DFT results

* SmCuO2 (R-3m): derived from DFT (r²SCAN) (remark: 4f levels left out) starting DFT (r2SCAN) gap for G0W0 2.77 eV
* monoclinic Nb3O7F (Cm): r2SCAN (remark: signs depend on the cell's orientation) bare electronic contribution to r33 1.72 pm/V, bare electronic contribution to r51 0.56 pm/V, bare electronic contribution to r13 0.63 pm/V, bare electronic contribution to r42 0.12 pm/V, bare electronic contribution to r23 0.14 pm/V, bare electronic contribution to r11 0.01 pm/V
* Pm-3m K3OI(110) on R3m RbIO3(11-20): r²SCAN+rVV10 separation work 0.26 J/m², minimum distance across the interface d_min 2.67 Å, interface dipole (ID) -1.58 eV
* monoclinic cesium lithium tungsten oxide (CsLiWO4) (Cc): r²SCAN shifted to the HSE06 gap n(0) 1.67, optical dielectric constant 2.79, index of refraction at 589 nm 1.69, Δn (long-wavelength limit) 0.001, Δn at 589 nm 0.001, Abbe's number 42